First-principles data

Calculations on Hf2TiO6 (P21/c) with r2SCAN0 yield a unit-cell volume (36 atoms) of 395.3 Å³.